Computed values

We ran DFT (r2SCAN) on Y2ThRu3 (P-3m1, #164) and found that its heat of formation is -0.4 eV atom⁻¹.
We ran SCAN on CaTaO2N (Pmc21, #26) and found that its unit-cell parameter a is 7.759 Å, its cell parameter along the b axis is 5.547 Å and its lattice parameter c is 5.663 Å.
When NaCaAlH6 (F-43m, #216) is calculated with PET-OMAD-S+D3(BJ) (machine-learned potential), the min. optical phonon freq. at Γ (imag. as negative) is 177.4 1/cm.
When CuAlO(AsO4) (Pnma, #62) is calculated with r2SCAN+U, the maximum atomic magnetic moment μ_max is 0.72 μB, the volume magnetization μ0M is 0.00 T and the energy by which FM order is favored over the best competing order is -1 meV per magnetic atom.
We ran DFT (PBEsol) on Fe2Rh3Ge (P-3m1, #164) (at the lattice parameters of Fe2Co3Ge) and found that its near-Fermi-level density of states (DOS, window half-width ≈ 0.4 eV) is 0.960 states/eV per atom, its near-EF spin polarization is -50.93 % and its highest spin magnetic moment among all atomic sites is 2.742 μB.
We ran r2SCAN+rVV10 with HSE06 band edges on P63/m Ba4Ta2O9(10-10) on C2/m Al2O3(100) and found that its hole barrier from Ba4Ta2O9 into Al2O3 is 1.10 eV and its electron barrier from Al2O3 into Ba4Ta2O9 is 0.06 eV.
We ran hybrid DFT (HSE06) on a CdHg2SeTe2(100) slab (Cmc21, #36) (6.7 Å thick layer) and found that its computed direct gap Eg,dir is 2.142 eV.
We ran DD-RSH-CAM on Cd on the Te site in ordered Mg0.75Cd0.25Te (P-4m2, #115) and found that its E(−1/−2) - E_VBM is 3.28 eV and its E_CBM - E(−1/−2) is 0.12 eV.